Simulation summary

* Ca2CuAgTe2F2 (P-4m2): r2SCAN meta-GGA ΔH_mix relative to CaCuTeF (P4/nmm) and CaAgTeF (P4/nmm) 23.84 meV per atom